Formula & Symmetry & Case & Functional & Remark & Energy of substitution [eV] \\
\hline
Na$_2$Ti$_6$O$_{13}$ & C2/m & $\mathrm{Cd_{Na}}$ defect, sublattice concentration 1/4 & DFT (PBEsol) & doubtful & 3.09 \\